Computed values

Q: What does DFT-HSE06 give for Hgᵢ in Hg₃MgSe₄ (space group #215) (remark: further charges may be stable)?
A: The (2+/1+) level relative to the valence band maximum is 0.75 eV, the (2+/1+) level's depth below the conduction band minimum is 0.01 eV, the (1+/0) level relative to the valence band maximum is 0.77 eV and the (1+/0) level's depth below the conduction band minimum is 0.00 eV.